First-principles data

corundum-type V2O3 (space group R-3c) ((11-20) biaxial strain, ε = +1%) was studied in DFT-PBEsol (remark: doubtful), where its n at 193 nm equals 2.392.